{"compound": "C30H28Cl2N4O2Pt", "space_group": "P-1, no. 2", "method": "r2SCAN+rVV10", "principal EFG component Vzz at the O site [×10²¹ V/m²]": 19.2, "electric field gradient asymmetry η at the oxygen nucleus": 0.77, "size of the O NMR quadrupolar coupling CQ [MHz]": 11.9, "highest O NQR frequency [MHz]": 3.26, "principal EFG component Vzz at the Cl site [×10²¹ V/m²]": 21.7, "electric field gradient asymmetry η at the chlorine nucleus": 0.12}
{"compound": "PbLiRbS2", "space_group": "C2/m, no. 12", "method": "r2SCAN+rVV10", "principal EFG component Vzz at the Rb site [×10²¹ V/m²]": -4.54, "electric field gradient asymmetry η at the rubidium nucleus": 0.11, "size of the Rb NMR quadrupolar coupling CQ [MHz]": 14.7, "highest Rb NQR frequency [MHz]": 7.34, "principal EFG component Vzz at the Li site [×10²¹ V/m²]": -0.056, "electric field gradient asymmetry η at the lithium nucleus": 0.61}
{"compound": "Rh6SrSbAs3", "space_group": "P-6m2, no. 187", "method": "r2SCAN meta-GGA", "principal EFG component Vzz at the Sr site [×10²¹ V/m²]": -2.32, "electric field gradient asymmetry η at the strontium nucleus": 0.00, "size of the Sr NMR quadrupolar coupling CQ [MHz]": 17.1, "highest Sr NQR frequency [MHz]": 2.85, "principal EFG component Vzz at the Sb site [×10²¹ V/m²]": -1.92, "electric field gradient asymmetry η at the antimony nucleus": 0.00}
{"compound": "BaSrMgS3", "space_group": "Pnma", "method": "r2SCAN+rVV10", "principal EFG component Vzz at the Ba site [×10²¹ V/m²]": -7.77, "electric field gradient asymmetry η at the barium nucleus": 0.78, "size of the Ba NMR quadrupolar coupling CQ [MHz]": 44.3, "highest Ba NQR frequency [MHz]": 24.3, "principal EFG component Vzz at the Sr site [×10²¹ V/m²]": -2.31, "electric field gradient asymmetry η at the strontium nucleus": 0.46}
{"compound": "LiTlN2O6", "space_group": "C2/c, no. 15", "method": "r2SCAN meta-GGA", "principal EFG component Vzz at the Li site [×10²¹ V/m²]": -0.055, "electric field gradient asymmetry η at the lithium nucleus": 0.91, "size of the Li NMR quadrupolar coupling CQ [MHz]": 0.053, "highest Li NQR frequency [MHz]": 0.030, "principal EFG component Vzz at the Tl site [×10²¹ V/m²]": 1.79, "electric field gradient asymmetry η at the thallium nucleus": 0.77}
{"compound": "Pt6CuZn10", "space_group": "P-31m", "method": "r2SCAN meta-GGA", "principal EFG component Vzz at the Cu site [×10²¹ V/m²]": 2.88, "electric field gradient asymmetry η at the copper nucleus": 0.00, "size of the Cu NMR quadrupolar coupling CQ [MHz]": 15.3, "highest Cu NQR frequency [MHz]": 7.67}
{"compound": "AgLiC2", "space_group": "P-6m2, no. 187", "method": "r2SCAN meta-GGA", "principal EFG component Vzz at the Li site [×10²¹ V/m²]": 0.24, "electric field gradient asymmetry η at the lithium nucleus": 0.00, "size of the Li NMR quadrupolar coupling CQ [MHz]": 0.233, "highest Li NQR frequency [MHz]": 0.116, "principal EFG component Vzz at the Ag site [×10²¹ V/m²]": -35.7, "electric field gradient asymmetry η at the silver nucleus": 0.00}
{"compound": "Sr6Au2S", "space_group": "Pnnm", "method": "r2SCAN meta-GGA", "principal EFG component Vzz at the S site [×10²¹ V/m²]": 0.42, "electric field gradient asymmetry η at the sulfur nucleus": 0.94, "size of the S NMR quadrupolar coupling CQ [MHz]": 0.696, "highest S NQR frequency [MHz]": 0.396}
{"compound": "PdNi2Ca", "space_group": "R-3m, no. 166", "method": "r2SCAN meta-GGA", "principal EFG component Vzz at the Ni site [×10²¹ V/m²]": 0.82, "electric field gradient asymmetry η at the nickel nucleus": 0.02, "size of the Ni NMR quadrupolar coupling CQ [MHz]": 3.23, "highest Ni NQR frequency [MHz]": 1.61}
{"compound": "Mg2Al3CrS8", "space_group": "R-3m", "method": "r2SCAN meta-GGA", "principal EFG component Vzz at the Mg site [×10²¹ V/m²]": -0.112, "electric field gradient asymmetry η at the magnesium nucleus": 0.00, "size of the Mg NMR quadrupolar coupling CQ [MHz]": 0.541, "highest Mg NQR frequency [MHz]": 0.162, "principal EFG component Vzz at the Al site [×10²¹ V/m²]": -0.31, "electric field gradient asymmetry η at the aluminum nucleus": 0.02}
{"compound": "Cs2RuBr6", "space_group": "Fm-3m", "method": "r2SCAN+rVV10", "principal EFG component Vzz at the Cs site [×10²¹ V/m²]": -1.26, "electric field gradient asymmetry η at the cesium nucleus": 0.54, "size of the Cs NMR quadrupolar coupling CQ [MHz]": 0.104, "highest Cs NQR frequency [MHz]": 0.022, "principal EFG component Vzz at the Ru site [×10²¹ V/m²]": 20.6, "electric field gradient asymmetry η at the ruthenium nucleus": 0.01}
{"compound": "AuCdKS2", "space_group": "P2/c, no. 13", "method": "r2SCAN+rVV10", "principal EFG component Vzz at the K site [×10²¹ V/m²]": 1.03, "electric field gradient asymmetry η at the potassium nucleus": 0.15, "size of the K NMR quadrupolar coupling CQ [MHz]": 1.50, "highest K NQR frequency [MHz]": 0.753, "principal EFG component Vzz at the Cd site [×10²¹ V/m²]": 9.45, "electric field gradient asymmetry η at the cadmium nucleus": 0.17}
{"compound": "Rh5Y2B2Sb", "space_group": "P4/mbm, no. 127", "method": "r2SCAN meta-GGA", "principal EFG component Vzz at the Sb site [×10²¹ V/m²]": 10.3, "electric field gradient asymmetry η at the antimony nucleus": 0.00, "size of the Sb NMR quadrupolar coupling CQ [MHz]": 135, "highest Sb NQR frequency [MHz]": 40.6}
{"compound": "SmAsO4", "space_group": "I41/a", "method": "r2SCAN meta-GGA", "principal EFG component Vzz at the As site [×10²¹ V/m²]": 3.93, "electric field gradient asymmetry η at the arsenic nucleus": 0.00, "size of the As NMR quadrupolar coupling CQ [MHz]": 29.5, "highest As NQR frequency [MHz]": 14.8, "principal EFG component Vzz at the O site [×10²¹ V/m²]": 13.5, "electric field gradient asymmetry η at the oxygen nucleus": 0.23}
{"compound": "Cr2Na2AsSe6", "space_group": "C2/m, no. 12", "method": "r2SCAN meta-GGA", "principal EFG component Vzz at the Na site [×10²¹ V/m²]": -0.34, "electric field gradient asymmetry η at the sodium nucleus": 0.41, "size of the Na NMR quadrupolar coupling CQ [MHz]": 0.859, "highest Na NQR frequency [MHz]": 0.441, "principal EFG component Vzz at the Cr site [×10²¹ V/m²]": 0.88, "electric field gradient asymmetry η at the chromium nucleus": 0.29}
{"compound": "AgBi2PtO6", "space_group": "R3", "method": "r2SCAN meta-GGA", "principal EFG component Vzz at the Ag site [×10²¹ V/m²]": 8.09, "electric field gradient asymmetry η at the silver nucleus": 0.00}